Calculated properties

1. ScGeSe3 (Cmc21), hole carriers: HSE06 + spin-orbit coupling Seebeck coefficient at 900 K (doping 1e+18 per cm³) 3 μV/K, Seebeck coefficient at 900 K (doping 1e+19 per cm³) 3 μV/K, Seebeck coefficient at 900 K (doping 1e+20 per cm³) 3 μV/K, Seebeck coefficient at 900 K (doping 1e+21 per cm³) -1 μV/K
2. GeRuSe (Pmn21), conduction electrons: r²SCAN + spin-orbit coupling (remark: The undoped crystal's own electrons and holes change the coefficient by 10 μV/K or more up to 10¹⁸ per cm³ at 600 K and up to 10¹⁹ at 900 K, and the second set's often at heavier doping and lower temperature too. Those values hang on the gap, and on giving electrons and holes the same relaxation time. r2SCAN usually makes a gap too narrow. HSE06 gives these bands a gap of 1.10 eV) Seebeck coefficient at 900 K (doping 1e+18 per cm³) -134 μV/K, Seebeck coefficient at 900 K (doping 1e+19 per cm³) -320 μV/K, Seebeck coefficient at 900 K (doping 1e+20 per cm³) -310 μV/K, Seebeck coefficient at 900 K (doping 1e+21 per cm³) -146 μV/K
3. zirconium fluoride (P21/c), hole carriers: r²SCAN + spin-orbit coupling (remark: The holes are so heavy that they may hop rather than move in bands, which the calculation assumes) Seebeck coefficient at 900 K (doping 1e+18 per cm³) 917 μV/K, Seebeck coefficient at 900 K (doping 1e+19 per cm³) 719 μV/K, Seebeck coefficient at 900 K (doping 1e+20 per cm³) 521 μV/K, Seebeck coefficient at 900 K (doping 1e+21 per cm³) 322 μV/K
4. W2NiB2 (Immm), conduction electrons: HSE06 + spin-orbit coupling Seebeck coefficient at 900 K (doping 1e+18 per cm³) 9 μV/K, Seebeck coefficient at 900 K (doping 1e+19 per cm³) 9 μV/K, Seebeck coefficient at 900 K (doping 1e+20 per cm³) 1 μV/K, Seebeck coefficient at 900 K (doping 1e+21 per cm³) -53 μV/K
5. SrIrP (P213), hole carriers: HSE06 + spin-orbit coupling Seebeck coefficient at 900 K (doping 1e+18 per cm³) 11 μV/K, Seebeck coefficient at 900 K (doping 1e+19 per cm³) 11 μV/K, Seebeck coefficient at 900 K (doping 1e+20 per cm³) 12 μV/K, Seebeck coefficient at 900 K (doping 1e+21 per cm³) 14 μV/K
6. Ba2SrCa3Te6 (C2/m), hole carriers: HSE06 + spin-orbit coupling Seebeck coefficient at 900 K (doping 1e+18 per cm³) 603 μV/K, Seebeck coefficient at 900 K (doping 1e+19 per cm³) 406 μV/K, Seebeck coefficient at 900 K (doping 1e+20 per cm³) 217 μV/K, Seebeck coefficient at 900 K (doping 1e+21 per cm³) 69 μV/K
7. PrRh3C (Pm-3m), holes: r²SCAN + spin-orbit coupling (remark: The undoped crystal's own electrons and holes change the coefficient by 10 μV/K or more up to 10²¹ per cm³ at 300 K, up to 10²¹ at 600 K and up to 10²¹ at 900 K, and the second set's often at heavier doping and lower temperature too. Those values, of which some even have their sign reversed, hang on the overlap, and on giving electrons and holes the same relaxation time. r2SCAN can close a real gap. In the DFT code and without spin-orbit coupling, HSE06 gives these bands no gap) Seebeck coefficient at 900 K (doping 1e+18 per cm³) -13 μV/K, Seebeck coefficient at 900 K (doping 1e+19 per cm³) -13 μV/K, Seebeck coefficient at 900 K (doping 1e+20 per cm³) -12 μV/K, Seebeck coefficient at 900 K (doping 1e+21 per cm³) -1 μV/K
8. BaLaAuSeS2 (Cmcm), conduction electrons: HSE06 + spin-orbit coupling Seebeck coefficient at 900 K (doping 1e+18 per cm³) -669 μV/K, Seebeck coefficient at 900 K (doping 1e+19 per cm³) -471 μV/K, Seebeck coefficient at 900 K (doping 1e+20 per cm³) -277 μV/K, Seebeck coefficient at 900 K (doping 1e+21 per cm³) -104 μV/K
9. K3AuSe2 (R-3c), conduction electrons: HSE06 + spin-orbit coupling Seebeck coefficient at 900 K (doping 1e+18 per cm³) -552 μV/K, Seebeck coefficient at 900 K (doping 1e+19 per cm³) -355 μV/K, Seebeck coefficient at 900 K (doping 1e+20 per cm³) -170 μV/K
10. Ba3MoO6 (R-3), holes: HSE06 + spin-orbit coupling (remark: The holes are so heavy that they may hop rather than move in bands, which the calculation assumes) Seebeck coefficient at 900 K (doping 1e+18 per cm³) 877 μV/K, Seebeck coefficient at 900 K (doping 1e+19 per cm³) 679 μV/K, Seebeck coefficient at 900 K (doping 1e+20 per cm³) 480 μV/K, Seebeck coefficient at 900 K (doping 1e+21 per cm³) 283 μV/K
11. rutile lead(IV) oxide, conduction electrons: r²SCAN + spin-orbit coupling (remark: The undoped crystal's own electrons and holes change the coefficient by 10 μV/K or more up to 10²⁰ per cm³ at 300 K, up to 10²⁰ at 600 K and up to 10²⁰ at 900 K, and the second set's often at heavier doping and lower temperature too. Those values hang on the overlap, and on giving electrons and holes the same relaxation time. r2SCAN can close a real gap) Seebeck coefficient at 900 K (doping 1e+18 per cm³) -20 μV/K, Seebeck coefficient at 900 K (doping 1e+19 per cm³) -21 μV/K, Seebeck coefficient at 900 K (doping 1e+20 per cm³) -32 μV/K
12. half-Heusler TbNiSb, conduction electrons: DFT-HSE06 Seebeck coefficient at 900 K (doping 1e+18 per cm³) 31 μV/K, Seebeck coefficient at 900 K (doping 1e+19 per cm³) -156 μV/K, Seebeck coefficient at 900 K (doping 1e+20 per cm³) -299 μV/K, Seebeck coefficient at 900 K (doping 1e+21 per cm³) -125 μV/K
13. TlBa2SbO6 (Fm-3m), conduction electrons: r²SCAN + spin-orbit coupling (remark: The undoped crystal's own electrons and holes change the coefficient by 10 μV/K or more up to 10¹⁹ per cm³ at 600 K and up to 10¹⁹ at 900 K, and the second set's often at heavier doping and lower temperature too. Those values hang on the gap, and on giving electrons and holes the same relaxation time. r2SCAN usually makes a gap too narrow. HSE06 gives these bands a gap of 1.10 eV) Seebeck coefficient at 900 K (doping 1e+18 per cm³) -105 μV/K, Seebeck coefficient at 900 K (doping 1e+19 per cm³) -108 μV/K, Seebeck coefficient at 900 K (doping 1e+20 per cm³) -66 μV/K
14. beta-zinc oxalate, hole carriers: HSE06 + spin-orbit coupling Seebeck coefficient at 900 K (doping 1e+18 per cm³) 799 μV/K, Seebeck coefficient at 900 K (doping 1e+19 per cm³) 601 μV/K, Seebeck coefficient at 900 K (doping 1e+20 per cm³) 403 μV/K, Seebeck coefficient at 900 K (doping 1e+21 per cm³) 206 μV/K
15. Ca4SnSe5 (C2/m), hole carriers: HSE06 + spin-orbit coupling Seebeck coefficient at 900 K (doping 1e+18 per cm³) 721 μV/K, Seebeck coefficient at 900 K (doping 1e+19 per cm³) 523 μV/K, Seebeck coefficient at 900 K (doping 1e+20 per cm³) 325 μV/K, Seebeck coefficient at 900 K (doping 1e+21 per cm³) 131 μV/K
16. tetraindium triselenide (Pnnm), conduction electrons: HSE06 + spin-orbit coupling Seebeck coefficient at 900 K (doping 1e+18 per cm³) -351 μV/K, Seebeck coefficient at 900 K (doping 1e+19 per cm³) -258 μV/K, Seebeck coefficient at 900 K (doping 1e+20 per cm³) -132 μV/K
17. Ba3SrO4 (Pm-3m), hole carriers: HSE06 + spin-orbit coupling Seebeck coefficient at 900 K (doping 1e+18 per cm³) 811 μV/K, Seebeck coefficient at 900 K (doping 1e+19 per cm³) 613 μV/K, Seebeck coefficient at 900 K (doping 1e+20 per cm³) 416 μV/K, Seebeck coefficient at 900 K (doping 1e+21 per cm³) 228 μV/K
18. columbite magnesium niobate, conduction electrons: r²SCAN + spin-orbit coupling (remark: The electrons are so heavy that they may hop rather than move in bands, which the calculation assumes) Seebeck coefficient at 900 K (doping 1e+18 per cm³) -867 μV/K, Seebeck coefficient at 900 K (doping 1e+19 per cm³) -668 μV/K, Seebeck coefficient at 900 K (doping 1e+20 per cm³) -470 μV/K, Seebeck coefficient at 900 K (doping 1e+21 per cm³) -272 μV/K
19. olivine-type CaYGaO4, conduction electrons: r²SCAN + spin-orbit coupling Seebeck coefficient at 900 K (doping 1e+18 per cm³) -537 μV/K, Seebeck coefficient at 900 K (doping 1e+19 per cm³) -341 μV/K, Seebeck coefficient at 900 K (doping 1e+20 per cm³) -159 μV/K
20. CuBe2GaS4 (I-42m), conduction electrons: r²SCAN + spin-orbit coupling Seebeck coefficient at 900 K (doping 1e+18 per cm³) -663 μV/K, Seebeck coefficient at 900 K (doping 1e+19 per cm³) -466 μV/K, Seebeck coefficient at 900 K (doping 1e+20 per cm³) -281 μV/K, Seebeck coefficient at 900 K (doping 1e+21 per cm³) -134 μV/K
21. 1T-SnSeS, conduction electrons: r²SCAN + spin-orbit coupling (remark: The undoped crystal's own electrons and holes change the coefficient by 10 μV/K or more up to 10¹⁸ per cm³ at 900 K, and the second set's often at heavier doping and lower temperature too. Those values hang on the gap, and on giving electrons and holes the same relaxation time. r2SCAN usually makes a gap too narrow. HSE06 gives these bands a gap of 1.48 eV) Seebeck coefficient at 900 K (doping 1e+18 per cm³) -639 μV/K, Seebeck coefficient at 900 K (doping 1e+19 per cm³) -487 μV/K, Seebeck coefficient at 900 K (doping 1e+20 per cm³) -291 μV/K, Seebeck coefficient at 900 K (doping 1e+21 per cm³) -114 μV/K
22. GeSi2As3 (C2/m), conduction electrons: r²SCAN + spin-orbit coupling (remark: The undoped crystal's own electrons and holes change the coefficient by 10 μV/K or more up to 10¹⁸ per cm³ at 900 K, and the second set's often at heavier doping and lower temperature too. Those values hang on the gap, and on giving electrons and holes the same relaxation time. r2SCAN usually makes a gap too narrow. HSE06 gives these bands a gap of 1.24 eV) Seebeck coefficient at 900 K (doping 1e+18 per cm³) -490 μV/K, Seebeck coefficient at 900 K (doping 1e+19 per cm³) -438 μV/K, Seebeck coefficient at 900 K (doping 1e+20 per cm³) -249 μV/K, Seebeck coefficient at 900 K (doping 1e+21 per cm³) -99 μV/K
23. Mg2Sn2As3P (C2), holes: r²SCAN + spin-orbit coupling Seebeck coefficient at 900 K (doping 1e+18 per cm³) 679 μV/K, Seebeck coefficient at 900 K (doping 1e+19 per cm³) 484 μV/K, Seebeck coefficient at 900 K (doping 1e+20 per cm³) 294 μV/K, Seebeck coefficient at 900 K (doping 1e+21 per cm³) 136 μV/K
24. Ca2HfZrN4 (P2/m), holes: HSE06 + spin-orbit coupling Seebeck coefficient at 900 K (doping 1e+18 per cm³) 623 μV/K, Seebeck coefficient at 900 K (doping 1e+19 per cm³) 427 μV/K, Seebeck coefficient at 900 K (doping 1e+20 per cm³) 241 μV/K, Seebeck coefficient at 900 K (doping 1e+21 per cm³) 112 μV/K
25. BiAlBr6 (P-1), holes: r²SCAN + spin-orbit coupling Seebeck coefficient at 900 K (doping 1e+18 per cm³) 773 μV/K, Seebeck coefficient at 900 K (doping 1e+19 per cm³) 575 μV/K, Seebeck coefficient at 900 K (doping 1e+20 per cm³) 377 μV/K, Seebeck coefficient at 900 K (doping 1e+21 per cm³) 179 μV/K
26. zinc orthotitanate (Fd-3m), hole carriers: r²SCAN + spin-orbit coupling Seebeck coefficient at 900 K (doping 1e+18 per cm³) 842 μV/K, Seebeck coefficient at 900 K (doping 1e+19 per cm³) 644 μV/K, Seebeck coefficient at 900 K (doping 1e+20 per cm³) 446 μV/K, Seebeck coefficient at 900 K (doping 1e+21 per cm³) 256 μV/K
27. SmRh3C (Pm-3m), conduction electrons: r²SCAN + spin-orbit coupling (remark: The undoped crystal's own electrons and holes change the coefficient by 10 μV/K or more up to 10²¹ per cm³ at 300 K, up to 10²¹ at 600 K and up to 10²¹ at 900 K, and the second set's often at heavier doping and lower temperature too. Those values hang on the overlap, and on giving electrons and holes the same relaxation time. r2SCAN can close a real gap. In the DFT code and without spin-orbit coupling, HSE06 gives these bands no gap) Seebeck coefficient at 900 K (doping 1e+18 per cm³) -12 μV/K, Seebeck coefficient at 900 K (doping 1e+19 per cm³) -12 μV/K, Seebeck coefficient at 900 K (doping 1e+20 per cm³) -14 μV/K, Seebeck coefficient at 900 K (doping 1e+21 per cm³) -22 μV/K
28. Ba2ZnAsN (P21/m), electrons: HSE06 + spin-orbit coupling Seebeck coefficient at 900 K (doping 1e+18 per cm³) -696 μV/K, Seebeck coefficient at 900 K (doping 1e+19 per cm³) -508 μV/K, Seebeck coefficient at 900 K (doping 1e+20 per cm³) -311 μV/K, Seebeck coefficient at 900 K (doping 1e+21 per cm³) -124 μV/K
29. silver orthotellurate (R-3), hole carriers: HSE06 + spin-orbit coupling Seebeck coefficient at 900 K (doping 1e+18 per cm³) 667 μV/K, Seebeck coefficient at 900 K (doping 1e+19 per cm³) 600 μV/K, Seebeck coefficient at 900 K (doping 1e+20 per cm³) 403 μV/K, Seebeck coefficient at 900 K (doping 1e+21 per cm³) 203 μV/K
30. As8Te9 (R-3m), hole carriers: HSE06 + spin-orbit coupling Seebeck coefficient at 900 K (doping 1e+18 per cm³) -40 μV/K, Seebeck coefficient at 900 K (doping 1e+20 per cm³) 46 μV/K
31. Sc2SiS (R-3m), holes: r²SCAN + spin-orbit coupling (remark: The undoped crystal's own electrons and holes change the coefficient by 10 μV/K or more up to 10²¹ per cm³ at 300 K, up to 10²¹ at 600 K and up to 10²¹ at 900 K, and the second set's often at heavier doping and lower temperature too. Those values, of which some even have their sign reversed, hang on the overlap, and on giving electrons and holes the same relaxation time. r2SCAN can close a real gap. HSE06 gives these bands no gap) Seebeck coefficient at 900 K (doping 1e+18 per cm³) -16 μV/K, Seebeck coefficient at 900 K (doping 1e+19 per cm³) -16 μV/K, Seebeck coefficient at 900 K (doping 1e+20 per cm³) -16 μV/K, Seebeck coefficient at 900 K (doping 1e+21 per cm³) -11 μV/K
32. YWN3 (Ama2), electrons: r²SCAN + spin-orbit coupling Seebeck coefficient at 900 K (doping 1e+18 per cm³) -651 μV/K, Seebeck coefficient at 900 K (doping 1e+19 per cm³) -453 μV/K, Seebeck coefficient at 900 K (doping 1e+20 per cm³) -255 μV/K, Seebeck coefficient at 900 K (doping 1e+21 per cm³) -75 μV/K